Calculated properties

With r2SCAN, we obtain for LiMg$_{31}$O$_{32}$ (100) (Pm$\bar{3}$m, #221) an adsorption energy of whole CH4 in r2SCAN of -0.09 eV.